Calculated properties

Crystal, Symmetry, Functional, Remark, Result
amorphous Co40Fe29B26Ta5, -, r2SCAN, a learned potential made the glass; this method failed its lab check, vibrational contribution to the thermal conductivity at 300 K 0.77 W/m-K
alpha-AgGaO2, R-3m, MVS, doubtful, orientationally averaged effective hole mass (harmonic average) 0.762 m_e